First-principles data

Calculations on Co4Ni2Al9 (space group R3) with PET-OMat-S (machine-learned potential) yield a unit cell volume (hexagonal axes, Z = 3) of 616.9 Å³ and a volume per atom of 13.71 Å³.
With r2SCAN, we obtain for K3MnO3Br (space group P63/m) a volume of the unit cell (Z = 2) of 345.4 Å³.
Calculations on Sn2O3 (space group P21/c) with PBEsol yield a cell volume (20 atoms) of 277.7 Å³.
With r2SCAN, we obtain for the Mg-Pd-In compound Mg5Pd2In4 (space group Pbam) a conventional cell volume (22 atoms) of 444.2 Å³ and a volume per atom of 20.19 Å³.
With HSE06, we obtain for Nb4AlC3 MAX phase a unit cell volume of 204.2 Å³ and a number of formula units Z of 2.
Calculations on AuAlGeSe4 (space group I-4) with r²SCAN+rVV10 yield a unit-cell volume (Z = 2) of 341.3 Å³.
With r²SCAN+U, we obtain for BaInVF6 (barium indium vanadium fluoride) (space group P3m1) a volume of the unit cell (Z = 1) of 135.5 Å³.
Calculations on Pt3Rh (space group Cmmm) with AM05 yield a unit-cell volume (8 atoms) of 116.3 Å³.
With r2SCAN, we obtain for InBAsSb (space group Pmm2) a volume of the conventional unit cell of 91.30 Å³ and a number of formula units Z of 1.
With PBEsol, we obtain for the Ir-Be-Zn-Ga compound Ir4BeZn2Ga (space group P4/mmm) a cell volume of 102.6 Å³ and a number of formula units Z of 1.
With r2SCAN, we obtain for the Zr-Mo compound Zr7Mo (space group P4/mmm) a cell volume (Z = 1) of 177.8 Å³.
Calculations on CsMgZn3As3 (cesium magnesium zinc arsenide) (space group Pmm2) with r2SCAN yield a cell volume of 192.9 Å³ and a number of atoms in the cell of 8.